* monoclinic Ag$_2$SeS$_3$ (space group #9): r2SCAN shifted to the HSE06 gap theoretical onset above band gap 0.11 eV, onset of direct absorption at 10 per μm 2.67 eV, direct absorption at 589 nm 0.00 per μm, efficiency of an ideal solar cell 0.5 μm thick by direct absorption 14.3 %
* MgPb4S5 (space group R-3m): r2SCAN+rVV10 volume 24.5 Å³/atom
* rhombohedral InAl$_3$As$_2$Sb$_2$ (space group #160), -1.5% (0001) biaxial strain: HSE lowest optical phonon at the zone centre (negative if imaginary) 42.48 cm⁻¹
* rhombohedral Cs$_2$SrTe$_2$O$_8$ (space group #166): r²SCAN formation energy -1.71 eV/atom
* monoclinic Li$_2$AgTcCl$_8$ (space group #12): r²SCAN volume 23.6 Å³/atom
* tetragonal Ca$_2$RhPt$_3$Si$_4$ (space group #115): r²SCAN states at the Fermi level per eV per atom of its element (Ca 3d) 0.30, states at the Fermi level per eV per atom of its element (Rh 4d) 0.35, states at the Fermi level per eV per atom of its element (Pt 5d) 0.18, states at the Fermi level per eV per atom of its element (Si 3p) 0.31
* trigonal Sm$_2$O$_2$Se (space group #164), at a temperature of 600 K: r²SCAN cubic forces at classical thermal displacements percent of harmonic 21, four phonon percent of heat carrying phonons scattering 10, tunnelling percent of conductivity 3
* rhombohedral GaAl$_3$O$_6$ (space group #148), gallium antisite on the aluminum site, 6c site (0, 0, 0.43), most favorable growth conditions for this defect: r2SCAN with HSE06 band edges formation energy with Fermi level at valence band top (charge 0) 0.14 eV, formation energy with Fermi level at valence band top (charge -2) 14.84 eV
* α-NdB$_3$O$_6$: HSE (remark: 4f levels left out) theoretical band gap 7.40 eV
* orthorhombic Al$_3$BN$_4$ (space group #31): r2SCAN, of the electrons alone, at long wavelengths birefringence 0.033, refractive index 2.097
* tetragonal HoOCl (space group #129): r²SCAN formation energy -3.47 eV/atom [lab value: formation enthalpy = -991 kJ/mol (298 K)]
* hexagonal CaPd$_2$Au$_3$ (space group #191): r²SCAN shear modulus 45.3 GPa, Young's modulus 121 GPa, Poisson ratio 0.33, density 12 g/cm³, hydrostatic bulk modulus 121 GPa, universal anisotropy index 0.18
* tetragonal WNi$_3$Cd$_2$ (space group #123): HSE bulk modulus 159 GPa
* ε-Ti$_2$N, isolated Si solute atom: r²SCAN (remark: it replaces N) heat of solution at saturation 3.14 eV, change of volume 17.0 Å³ per solute atom
* monoclinic RaN$_2$ (space group #15): HSE (remark: doubtful: it includes the strain energy of another functional's geometry) formation energy -0.28 eV/atom
* C4H14I6N2Pb (space group P21/c): r2SCAN+rVV10 shifted to the HSE06 gap refractive index at 589 nm (at 28° from c) 2.11, refractive index at 589 nm (along b) 2.16, refractive index at 589 nm (at 20° from a) 2.25